K2CuZnSb2 in P-6m2 by r²SCAN+rVV10 => unit cell volume 178.0 Å³, number of formula units Z 1